Calculated properties

r2SCAN+D4 predicts that AlAs4GaIn2 (Amm2, no. 38) (remark: doubtful: it includes the strain energy of another functional's geometry) has an E_f of -0.43 eV atom⁻¹.

r2SCAN meta-GGA predicts that Al3RhSc4 (P4/mmm, no. 123) has a ħω_p (intraband, unscreened) of 3.54 eV, a lowest unscreened intraband plasma energy over electric-field directions of 2.79 eV, a ħω of the lowest plasmon of 14.22 eV, a plasmonic FOM (−Re ε/Im ε) at 633 nm of 0.06, a percentage of solar radiation absorbed by an opaque slab of 45 % and a light transmittance τ_v of a 10 nm layer of 20 %.